MS1 predicts that Sn2GeSi (space group R3m) has a volume of 28.1 Å³/atom.
r²SCAN+rVV10 predicts that In3Tl2CsBr6 (space group C2/m) has an energy above hull of 38 meV/atom, a cohesive energy of 2.86 eV/atom, a density of 5.79 g/cm³ and a formation energy with spin-orbit coupling of -0.968 eV/atom.
DFT-r2SCAN predicts that AlCu2NiSc4 (space group R-3m) has a mean Bader basin volume (Sc) of 11.7 Å³, a mean Bader basin volume (Ni) of 23.9 Å³, a mean Bader basin volume (Cu) of 21.9 Å³ and a mean Bader basin volume (Al) of 23.5 Å³.
DFT-r2SCAN predicts that DyRh2B2C (space group I4/mmm) has a states at the Fermi level of 0.33 per eV per atom.
DFT-r2SCAN predicts that Sn7Mn2Sr3 (space group Cmmm) has a states at Fermi level with spin-orbit coupling of 0.37 per eV per atom.
DFT-r2SCAN gives ZnPt8Pd2 (space group C2/m) a states at Fermi level with spin-orbit coupling of 1.13 per eV per atom.
rVV10 predicts that CH4 (space group C2/c) (at 8 GPa) has a volume of 5.7 Å³/atom.
DFT-r2SCAN gives CrPbIO6 (space group P312) an electrons per atom (filled shells, Pb 6s) of 1.9, a band centre from the valence band top (filled shells, Pb 6s) of -5.79 eV, an electrons per atom (filled shells, Pb 6p) of 0.8, a band centre from the valence band top (filled shells, Pb 6p) of -4.33 eV, an electrons per atom (filled shells, Cr 3d) of 4.1 and a band centre from the valence band top (filled shells, Cr 3d) of -1.96 eV.
DFT-r2SCAN gives KCdZn2B2O6F (space group P-31c) an electrons per atom (filled shells, B 2p) of 1.1, a band centre from the valence band top (filled shells, B 2p) of -4.37 eV, an electrons per atom (filled shells, O 2p) of 5.1, a band centre from the valence band top (filled shells, O 2p) of -2.89 eV, an electrons per atom (filled shells, F 2p) of 5.8 and a band centre from the valence band top (filled shells, F 2p) of -3.59 eV.
r²SCAN+rVV10 predicts that ZrGeF6 (space group P2/c) has an elastic constant (C11) of 112 GPa, an elastic constant (C12) of 23.7 GPa, an elastic constant (C13) of 44.9 GPa, an elastic constant (C22) of 35.0 GPa, an elastic constant (C23) of 22.8 GPa and an elastic constant (C33) of 173 GPa.
SevenNet-l3i5 (machine-learned potential) gives Ni2La2SiAs (space group P-6m2) a lowest optical phonon at the zone centre (negative if imaginary) of 61.30 cm⁻¹.
r²SCAN+rVV10 gives a film of Ba3SnO(100) on K2Se3(010) a shortest distance across of 3.03 Å and an interface dipole of -1.97 eV.
rev-vdW-DF2 gives SrH2CdO2Cl2 (space group P3m1) a formation energy of -1.71 eV/atom.
r²SCAN+rVV10 with HSE06 band edges predicts that a vertical YOI/ZrNI heterostructure of monolayers (remark: this method failed a lab check: barrier for holes) has a hole barrier from the lower sheet into the upper of 1.49 eV.
DFT-r2SCAN predicts that Li4BiSc3S8 (space group R-3m) has a hole mass (in the ab plane) of 0.68 m_e and a hole mass (along c) of 1.6 m_e.
DFT-HSE06 gives Sc5S2(001) surface (space group C2/c) (slab thickness = 6.2 Å) (remark: doubtful: it includes the strain energy of another functional's geometry) a surface energy of 1.27 J/m2.